## AgMgAsO4 (#82), substitutional Si impurity at the As site
r2SCAN with HSE06 band edges results
remark: further charges may be stable
zero-phonon line (ZPL) for electron capture at q = 0: 1.47 eV
reorganization energy for electron capture by the q = 0 defect: 1.17 eV
mean phonon energy ħω for electron capture at q = 0: 52 meV
classical barrier for electron capture by multiphonon emission at a center of charge 0: 0.02 eV

## CaMoO4 (#12)
r2SCAN meta-GGA results
first-order pressure coefficient of the electronic gap: 3.5 meV/GPa
calculated change in band gap per unit volumetric strain: -0.23 eV
calculated rate of change of the minimum vertical gap with the natural logarithm of volume: -0.23 eV
bulk modulus −V(∂P/∂V): 65.1 GPa
measured: CaMoO4 (scheelite, I41/a): bulk modulus 81.5 GPa (298 K, isothermal, K' fixed at 4, high-pressure X-ray diffraction)

## MnZr3N5 (#83)
r2SCAN meta-GGA results
crystal density: 5.58 g/cm3
E_compound − E_competing phases: 68 meV per atom
cohesive energy Ec: 6.38 eV atom⁻¹

## ordered Mg0.5Zn0.5S0.75Te0.25 (#160), (0001) biaxial strain, ε = +1.5%
DFT (PBEsol) results
total energy per atom referenced to zero strain: 3.350 meV per atom
average in-plane normal stress (+ tensile, − compressive): 1.522 GPa

## Ba2GeTe2S2 (#11), T/K = 300
r2SCAN+rVV10 results
lattice thermal conductivity: 1.2 W m⁻¹ K⁻¹
lattice thermal conductivity κ_pure of isotopically pure material: 1.3 W m⁻¹ K⁻¹
κL at 100 nm grain size: 0.92 W m⁻¹ K⁻¹
lattice contribution to the thermal diffusivity: 1.0 mm²/s
ρc_v: 1.23 MJ/(m³ K)
heat-capacity-weighted phonon–phonon linewidth in per cent of frequency: 2.3

## A-site-ordered perovskite LaCu3Ru4O12, (211) facet, terminated by O over LaRu (out of LaCuRu2), O, O and O and, on the other side, terminated by O over CuRu (out of LaCuRu2) and O
r2SCAN meta-GGA results
avg. surface energy γs: 1.52 J/m2
directionally averaged mean tensile surface stress f: 0.9 N/m

## BaPuBr4 (C2/c)
r2SCAN+rVV10 shifted to the HSE06 gap results
RI at 589 nm (along b): 2.03
refractive index at 589 nm normal to the bc plane: 2.08
n (E ∥ c, λ = 589 nm): 3.00

## FeH2C8O8F12 (#2)
r2SCAN+U+rVV10 shifted to the HSE06 gap results
static index of refraction (electronic only): 1.50
ε∞: 2.25
real part of the complex refractive index at 589 nm: 1.52
long-wavelength birefringence: 0.080
refractive-index anisotropy at 589 nm: 0.089
constringence: 37

## Sr16Ti12O39 (#1)
HSE06 hybrid DFT results
calculated band gap: 0.00 eV

## C14H10O4Sn (P-1)
r2SCAN+rVV10 results
principal EFG component Vzz at the Sn site: -27.3 ×10²¹ V/m²
η of the EFG at Sn: 0.55

## Na2ZrSe2S (#12)
r2SCAN meta-GGA results
energy above the convex hull: 4 meV per atom
cohesive energy Ec: 4.24 eV atom⁻¹
crystal density: 3.95 g/cm3

## LuPd5As (P4/mmm)
r2SCAN meta-GGA results
principal EFG component Vzz at the Lu site: -0.54 ×10²¹ V/m²
η of the EFG at Lu: 0.00
absolute value of eQV_zz/h at the lutetium nucleus: 45.9 MHz
highest ν_NQR(Lu): 9.84 MHz
principal EFG component Vzz at the As site: 3.07 ×10²¹ V/m²
η of the EFG at As: 0.00

## Ta4CoB (#124)
r2SCAN meta-GGA results
ωp: 2.78 eV
r.m.s. Fermi speed: 2.51 ×10⁵ m/s
product of resistivity and mean free path: 17.7 ×10⁻¹⁶ Ω m²
minimum unscreened plasma frequency: 2.59 eV
largest principal value of ωp: 3.13 eV
electrical resistivity times electron mean free path (ρ·λ) for transport along the best axis: 15.4 ×10⁻¹⁶ Ω m²

## Mg2ScPd2 (#12), ε_[001] = +1.6%, uniaxial
HSE06 hybrid DFT results
remark: doubtful: the k-mesh, or the interpolation on it, may be too coarse
density of states within about 0.2 eV of the Fermi energy: 0.348 states/eV per atom

## Mg5Ag6Al (#71), constrained to the Mg5Ag6In lattice
HSE06 hybrid DFT results
density of states within about 0.4 eV of the Fermi energy: 0.242 states/eV per atom

## BaCu2SnSe3S (#1)
r2SCAN+rVV10 results
E(VB) − E(VB−1): 0.11 eV

## SrCo2(PO4)2 (P-1), at 600 K
r2SCAN+U results
phonon thermal conductivity along the a axis: 1.4 W m⁻¹ K⁻¹
LTC along the b-axis: 1.3 W m⁻¹ K⁻¹
κ_lat (c axis): 1.3 W m⁻¹ K⁻¹

## C5H18N2O21Se6V3 (#1)
r2SCAN+U+rVV10 results
saturation magnetization: 0.060 T

## ZrRhZn4 (#216)
r2SCAN meta-GGA results
density of states at the Fermi level: 1.00 per eV per atom

## C6H8N2O (P21/c)
r2SCAN+rVV10 results
calculated band gap: 2.64 eV

## Nb4AuIn (#65)
PBEsol + spin-orbit coupling results
superconducting gap Δ: 0.098 meV
London length λL: 49 nm
coherence length: 770 nm
renormalized Sommerfeld coefficient γ0(1 + λep): 12 mJ/(K² mol of formula units)
spin-summed density of states at the Fermi energy: 0.60 per eV per atom
plasma frequency: 4.9 eV

## BiB4O6(OH)3 (#2)
r2SCAN+rVV10 results
mean force-constant self-term for Bi: 219 N/m
mean force-constant self-term for H: 248 N/m
mean force-constant self-term for B: 639 N/m
mean force-constant self-term for O: 446 N/m

## Sr2CuPtO6 (P21/c)
r2SCAN meta-GGA results
net magnetization: 0.30 Bohr magnetons per atom

## Y2O2Se (P63/mmc)
r2SCAN meta-GGA results
r²SCAN bandgap excluding SOC: 2.48 eV

## BaNd2O4 (#62)
r2SCAN meta-GGA results
one-dimensional r.m.s. amplitude of vibration of barium atoms at 0 K: 0.037 Å
one-dimensional r.m.s. amplitude of vibration of neodymium atoms at 0 K: 0.032 Å
one-dimensional r.m.s. amplitude of vibration of oxygen atoms at 0 K: 0.061 Å

## ordered Hg0.5Zn0.5S0.5Te0.5 (#160)
Stillinger-Weber (force field) results
remark: without LO-TO splitting
ω_max(Γ): 406 1/cm

## Hf4GaN2 (#63)
r2SCAN meta-GGA results
density of states at the Fermi level: 0.31 per eV per atom

## Sr2Ag2In (#127)
r2SCAN meta-GGA results
ρλ figure of merit along the worst transport axis: 18.5 ×10⁻¹⁶ Ω m²

## SbO(SO4) (#2), (100) facet, terminated by O over S, O, 2 O and O
r2SCAN meta-GGA results
γ_surf: 0.35 J/m2

## Ag3Co3Al (R3m), no spin
DFT (PBEsol) results
remark: doubtful
energy relative to the ferromagnetically initialized state: 102.9 meV per Co atom

## In0.375Al0.625As/InAs0.3125P0.6875 on InP(001)
HSE06 + spin-orbit coupling results
CBO (second layer relative to the first layer): -0.553 eV
VBO (first layer relative to the second layer): -0.0382 eV
calculated energy gap of the first layer: 1.61 eV
calculated energy gap of the second layer: 1.02 eV

## SrPd4O8 (#166), (0001) biaxial strain, ε = +1.5%
AM05 results
volume: 15.1 Å³ per atom